Q: What does DFT (PBEsol) give for Ga5SbAs6 (Pmm2)?
A: The unit cell volume is 291.5 Å³ and the number of atoms in the cell is 12.

Task: estimate the r2SCAN meta-GGA result for SrCuIn6 (P4/mmm, tetragonal).
Answer: conventional cell volume (8 atoms) 206.2 Å³ and volume per atom 25.78 Å³

Task: estimate the BEEF-vdW result for Li2CsCl3 (Immm, orthorhombic).
Answer: unit-cell volume (12 atoms) 306.1 Å³

Task: estimate the r2SCAN meta-GGA result for SrRuO4 (P2_1/c, monoclinic).
Answer: unit cell volume 339.4 Å³ and number of formula units Z 4

Q: What does DFT (PBEsol) give for Ni5CuAu3 (Imm2, orthorhombic)?
A: The unit cell volume is 229.4 Å³, the number of atoms in the cell is 18 and the volume per atom is 12.75 Å³.

Q: What does r2SCAN meta-GGA give for L10 MnIr (P4/mmm)?
A: The unit cell volume (Z = 1) is 27.10 Å³.

Task: estimate the r2SCAN meta-GGA result for NbW (Cmmm, orthorhombic).
Answer: unit-cell volume 66.92 Å³ and number of atoms in the cell 4

Q: What does PET-OMat-S (machine-learned potential) give for perovskite NaSbO3?
A: The volume of the conventional unit cell (Z = 4) is 236.0 Å³.